With r²SCAN, we obtain for tetragonal bismuth tantalate [I4<sub>1</sub>/a] an energy above hull of 66 meV/atom, a cohesive energy of 5.96 eV/atom, a density of 9.40 g/cm³ and a formation energy with spin-orbit coupling of -2.264 eV/atom. Experimentally, BiTaO4 (phase not stated) has a density of 9.149 g/cm³ (from XRD lattice parameters).

With r2SCAN with spin–orbit coupling, we obtain for cubic ordered Mg<sub>0.75</sub>Zn<sub>0.25</sub>S [P-43m] a valence split off energy of 0.073 eV, a valence spin splitting of 0.00 meV and a conduction spin splitting of 0.00 meV.